Computed values

PbSi3O8 (Immm, #71) | r2SCAN, averaged at 300 K | average hole effective mass 1.61 m₀
Cu3PS4 (copper thiophosphate) (Pmn21, #31) | r2SCAN+rVV10, averaged at 300 K | average hole effective mass 1.02 m₀
ilmenite-type magnesium metagermanate (R-3, #148) | a calculation of effective masses (r2SCAN on HSE06's structure, without spin-orbit coupling) | average hole effective mass 3.41 m₀ | DOS effective mass of electrons m_de 0.36 m₀ | electron effective mass in the lightest direction 0.35 m₀ | maximum directional electron effective mass 0.40 m₀ | CB to CB+1 separation ΔE at the CBM k-point 3.06 eV | hole density-of-states effective mass 10.87 m₀
LiMnAuTe2 (P3m1, #156) | r2SCAN+rVV10, averaged at 300 K | average hole effective mass 0.71 m₀
LiYZnPo3 (Cmc21, #36) | r2SCAN+rVV10, averaged at 300 K | average hole effective mass 0.40 m₀
SrZrN2 (R-3m, #166) | r2SCAN, averaged at 300 K | average hole effective mass 0.54 m₀
LiLuO2 (I41/amd, #141) | a calculation of effective masses (r2SCAN on HSE06's structure, without spin-orbit coupling) | average hole effective mass 1.20 m₀ | DOS effective mass of electrons m_de 0.45 m₀ | electron effective mass in the lightest direction 0.36 m₀ | maximum directional electron effective mass 0.52 m₀ | CB to CB+1 separation ΔE at the CBM k-point 0.68 eV | hole density-of-states effective mass 4.19 m₀
2H-LiNbSe2 | a calculation of effective masses (r2SCAN on HSE06's structure, without spin-orbit coupling) | average hole effective mass 0.67 m₀ | DOS effective mass of electrons m_de 1.85 m₀ | electron effective mass in the lightest direction 0.44 m₀ | maximum directional electron effective mass 0.66 m₀ | CB to CB+1 separation ΔE at the CBM k-point 0.76 eV | hole density-of-states effective mass 0.66 m₀
SnGeS2 (Pmc21) | r2SCAN+rVV10, averaged at 300 K | average hole effective mass 0.54 m₀
BaSr4Au2O8 (I4/mmm) | r2SCAN, averaged at 300 K | average hole effective mass 1.70 m₀
AgCd2InSe4 (Pmn21, #31) | r2SCAN+rVV10, averaged at 300 K | average hole effective mass 1.01 m₀
K2Cu2SnTe4 (Fmm2) | r2SCAN+rVV10, averaged at 300 K | average hole effective mass 0.74 m₀
CsCaICl2 (Cmcm, #63) | r2SCAN+rVV10, averaged at 300 K | average hole effective mass 1.09 m₀
6R-lead iodide (R-3m, #166) | r2SCAN+rVV10, averaged at 300 K | average hole effective mass 1.045 m₀
ScTeCl (C2/m, #12) | r2SCAN+rVV10, averaged at 300 K | average hole effective mass 0.65 m₀
Ga2Se3 (gallium(III) selenide) (R3m, #160) | r2SCAN+rVV10, averaged at 300 K | average hole effective mass 0.62 m₀